When tellurium on the zinc site (TeZn) in rhombohedral Zn₂TeSe [R3m] (site 3a at 0 0 0) is calculated with r2SCAN+rVV10 with HSE06 band edges, the transition level ε(+/2+) measured from the VBM is 0.21 eV, the transition level ε(+/2+) measured down from the CBM is 1.33 eV, the transition level ε(0/+) measured from the VBM is 0.61 eV, the transition level ε(0/+) measured down from the CBM is 0.93 eV, the transition level ε(−/0) measured from the VBM is 0.99 eV and the transition level ε(−/0) measured down from the CBM is 0.56 eV. We ran r2SCAN on Rb3NaIrO6 [R-3c] and found that its net magnetic moment μ is 0.00 μ_B/atom.